Computed values

Within r2SCAN, tetragonal CaYMg2 [P4/mmm] is found to have a formation energy per atom of -0.09 eV/atom. Within r2SCAN, TaAlSi [Fdd2] is found to have a formation energy per atom of -0.38 eV/atom. A random mixed crystal of MgGe0.125Si0.875As2 [I-42d] was studied in r2SCAN, where its formation energy per atom equals -0.41 eV/atom. Within MACE-MPA-0 (machine-learned potential), orthorhombic MgSn3O4 [Cmcm] is found to have a formation energy per atom of -1.52 eV/atom. tetragonal Pt2CuSi [P4/mmm] was studied in PBEsol+SOC (remark: doubtful: it includes the strain energy of another functional's geometry), where its formation energy per atom equals -0.36 eV/atom. Within RPA@r²SCAN, tetragonal indium arsenate [I4_1/amd] is found to have a formation energy per atom of -1.64 eV/atom. As measured, InAsO4 (phase not stated) has a formation enthalpy of -233.8 kcal/mol (298 K). Within r2SCAN, triclinic BaAu2(AsO4)2 [P-1] is found to have a formation energy per atom of -1.31 eV/atom. trigonal ZrHfSnSe6 [P3m1] was studied in rev-vdW-DF2, where its formation energy per atom equals -1.01 eV/atom. tetragonal MgCu2I4 [I-42m] was studied in MACE-MPA-0+D3(BJ) (machine-learned potential), where its formation energy per atom equals -0.73 eV/atom. Within r2SCAN, tetragonal SrAgIn5 [P4/mmm] is found to have a formation energy per atom of -0.25 eV/atom. CsCoNpS3 [Cmcm] was studied in r²SCAN+rVV10, where its formation energy per atom equals -1.50 eV/atom. trigonal Ni2TeSe6 [P-31m] was studied in PBEsol, where its formation energy per atom equals -0.17 eV/atom. tetragonal silica [I-42d] was studied in SCAN+rVV10, where its formation energy per atom equals -3.10 eV/atom. In the lab, SiO2 (alpha quartz, P3121) shows a formation enthalpy of -910.94 kJ/mol. Within r2SCAN, cubic Sr8Ti7GeO24 [Pm-3m] is found to have a formation energy per atom of -3.33 eV/atom. Within PBEsol, tetragonal ordered Sn0.5Ge0.5O2 [I4_1md] is found to have a formation energy per atom of -1.70 eV/atom. Within r2SCAN, orthorhombic VMnRhIr [Pmmm] is found to have a formation energy per atom of -0.45 eV/atom.